SevenNet-l3i5+D3(BJ) (machine-learned potential) gives tetragonal BiOI (P4/nmm) a conventional cell volume of 144.7 Å³ and a number of formula units Z of 2.
HSE predicts that Hf₄C₂TeSe (P-6m2) has a volume of the conventional unit cell of 132.9 Å³ and a number of formula units Z of 1.
r²SCAN predicts that CaUN₂ (R-3m) has a cell volume (hexagonal axes) of 183.2 Å³ and a number of formula units Z of 3.
r2SCAN+rVV10 gives P₈Se₃S (Cm) a unit cell volume of 501.6 Å³ and a number of formula units Z of 2.
GGA-PBEsol gives Ti2RuRh (Fm-3m) a unit cell volume of 228.3 Å³, a number of formula units Z of 4 and a volume per atom of 14.27 Å³.
SevenNet-0 (machine-learned potential) gives PtNi3Ga4 (Cmmm) (remark: doubtful: it relaxed to a cell whose proportions differ from the given one's by over 8%) a cell volume of 211.9 Å³ and a number of formula units Z of 2.
MN15 predicts that TiRhCuSn (F-43m) has a unit-cell volume (Z = 4) of 239.4 Å³.
optB88-vdW predicts that YTi₂Ir₂ (Fmmm) has a cell volume of 386.0 Å³ and a number of formula units Z of 4.
r²SCAN predicts that HfNiSi₃ (Cmmm) has a volume of the conventional unit cell (Z = 4) of 293.8 Å³ and a volume per atom of 14.69 Å³.
r²SCAN gives FePb₂ (I4/mcm) a unit cell volume (12 atoms) of 275.5 Å³.
PET-MAD-S 1.6 (machine-learned potential) gives UCdO₄ (Cmmm) a volume of the conventional unit cell (Z = 2) of 170.7 Å³.
GGA-PBEsol predicts that RbCrSe₂ (C2/c) has a unit cell volume of 456.4 Å³ and a number of atoms in the cell of 16.
r²SCAN gives ScAl₃O₆ (C222) a unit-cell volume of 275.4 Å³ and a number of atoms in the cell of 20.
optB86b-vdW gives D019 WIr₃ (P6₃/mmc) a cell volume V (Z = 2) of 116.5 Å³.
GGA-PBEsol predicts that Pd6GeSi2 (P-62m) has a volume of the conventional unit cell of 127.8 Å³, a number of atoms in the cell of 9 and a volume per atom of 14.21 Å³.
r²SCAN predicts that FeCoAl (P3m1) has a unit-cell volume (Z = 2) of 69.78 Å³.
MACE-MPA-0 (machine-learned potential) predicts that ZrAgSi (I4/mmm) has a unit cell volume of 214.7 Å³ and a number of atoms in the cell of 12.
r2SCAN+rVV10 gives Ba₄Sr₂Ca₃ (C2/m) a unit-cell volume of 975.2 Å³ and a number of atoms in the cell of 18.
HSE gives M'-TbTaO₄ a volume of the unit cell of 148.4 Å³ and a number of atoms in the cell of 12.
GGA-PBEsol predicts that CoTi₂S₄ (Fd-3m) has a unit cell volume (Z = 8) of 930.2 Å³.
PET-OMat-S (machine-learned potential) gives LaGe₂ (P-3m1) a unit cell volume (3 atoms) of 73.29 Å³ and a volume per atom of 24.43 Å³.
r2SCAN+rVV10 gives MgAlSbTe (P3m1) a conventional cell volume (Z = 1) of 124.8 Å³ and a volume per atom of 31.19 Å³.
r²SCAN predicts that LiBaSn₃ (I4mm) has a conventional cell volume of 288.5 Å³, a number of formula units Z of 2 and a volume per atom of 28.85 Å³.
optB88-vdW predicts that ordered Cs₁.₅K₀.₅AuP (Pm) has a unit-cell volume (8 atoms) of 271.9 Å³ and a volume per atom of 33.99 Å³.